{"formula": "NaBrF4 (sodium tetrafluorobromate(III))", "sg": "#82", "xc": "DFT-r2SCAN", "volume of the unit cell (Z = 2) [Å³]": 216.7, "volume per atom [Å³]": 18.06}
{"formula": "InB3PSb3", "sg": "#25", "xc": "DFT-r2SCAN", "cell volume V (8 atoms) [Å³]": 165.4}